Ba₄CaAg in C2/c
functional: r²SCAN
cell volume V: 1273 Å³
number of atoms in the cell: 24

Sn₂SiGe₃ in P3m1
functional: optPBE-vdW
unit cell volume (6 atoms): 165.2 Å³

Sc₂RhZn in P4/mmm
functional: r²SCAN
unit cell volume (4 atoms): 69.89 Å³
volume per atom: 17.47 Å³

SbNbN₂Cl₂ in R3m
functional: optB88-vdW
unit cell volume (hexagonal axes, Z = 3): 322.2 Å³

Mn2CoO6 in C2/m
functional: rVV10
remark: not the ground state
unit cell volume: 188.4 Å³
number of atoms in the cell: 18
volume per atom: 10.47 Å³

LuNiSi₃ in Cmmm
functional: r²SCAN0
unit-cell volume: 309.2 Å³
number of atoms in the cell: 20
volume per atom: 15.46 Å³

RbLi₅Nb₆O₁₂ in P3̄
functional: r²SCAN
cell volume V: 270.7 Å³
number of atoms in the cell: 24
volume per atom: 11.28 Å³

SnPb₃O₆ in R3
functional: r²SCAN+rVV10
cell volume (hexagonal axes): 497.8 Å³
number of formula units Z: 3

ordered InSb₀.₇₅P₀.₂₅ in P4̄3m
functional: GGA-PBEsol
cell volume V: 257.0 Å³
number of atoms in the cell: 8

CuPt-ordered Ga2PAs in R3m
functional: GFN1-xTB (tight binding)
cell volume V (hexagonal axes): 278.0 Å³
number of formula units Z: 3
volume per atom: 23.17 Å³

Ca₃Rh₂Ge₃ in Cmcm
functional: r²SCAN
unit-cell volume: 664.3 Å³
number of atoms in the cell: 32

ilmenite-type MgSnO₃
functional: rigid-ion Morse (force field)
unit cell volume (hexagonal axes, Z = 6): 343.6 Å³

K2LiMnF6 in I4/mmm
functional: r²SCAN+U
unit cell volume: 255.0 Å³
number of atoms in the cell: 20

SnSi7C5Ge3 in Pm
functional: LDA
cell volume V: 217.0 Å³
number of formula units Z: 1

Pd₂Co₃ in R3̄m
functional: EAM (force field)
unit cell volume (hexagonal axes): 192.9 Å³
number of formula units Z: 3
volume per atom: 12.86 Å³

In3AlGa3SbAs6 in Cm
functional: HSE06
conventional cell volume (Z = 2): 727.4 Å³